PuLiCsO3 (space group P21/m, #11)
functional: r²SCAN
effective density of states at the valence band edge at 300 K: 2.3e+20 cm^-3
energy separation to the next valence band of the same spin: 0.21 eV
absolute energy difference between the majority- and minority-spin VBMs: 2.06 eV

CoIrW2 (space group Pmmm, #47)
functional: PBEsol
minimum optical phonon frequency ω_min at the Γ point (imaginary modes negative): 93.97 cm-1
λe-ph: 0.333
300 K electron mean free path: 10.42 nm

AlHf4Sc (space group C2/m, #12)
functional: r²SCAN
EFG tensor eigenvalue Vzz for Sc: -2.26 ×10²¹ V/m²
EFG asymmetry parameter η at the Sc site: 0.72
modulus of the scandium nuclear quadrupole coupling e²Qq/h: 12.0 MHz
highest-frequency Sc NQR line: 2.43 MHz
EFG tensor eigenvalue Vzz for Al: 0.49 ×10²¹ V/m²
EFG asymmetry parameter η at the Al site: 0.15

TlY3 (space group P63/mmc, #194), (20-21) surface plane
functional: r²SCAN
E_surf: 0.95 J/m2